Calculated properties

At the r2SCAN level, Ti8C7N (space group P4332) shows a unit cell volume of 642.6 Å³ and a number of formula units Z of 4.

At the PET-OMat-S (machine-learned potential) level, CsPdBr3 (space group C2/m) shows a unit cell volume (20 atoms) of 813.0 Å³.

At the HSE06 level, La2Zn5Ga3 (space group P-4m2) shows a unit cell volume (10 atoms) of 199.6 Å³.

According to r2SCAN, Cu2HgGeSe3Te (space group Aem2) has a unit cell volume (32 atoms) of 785.6 Å³.

According to r2SCAN, IrCo2Al3 (space group P4/mmm) has a unit cell volume (6 atoms) of 72.48 Å³.

According to r2SCAN, Cs2LiGaF6 (space group P-3m1) has a unit cell volume (10 atoms) of 169.7 Å³ and a volume per atom of 16.97 Å³.

At the PBEsol level, CeLaCo2Si2 (space group P4mm) shows a unit cell volume (6 atoms) of 109.6 Å³.

At the PBEsol level, TiZrO4 (space group P21/c) shows a unit cell volume of 138.0 Å³ and a number of formula units Z of 2.